| formula | space group | functional | molecular H2O adsorption energy (DFT, r2SCAN) [eV] |
|---|---|---|---|
| tetragonal Mo2Nb2Ta (001) surface | I4/mmm | r2SCAN meta-GGA | -0.73 |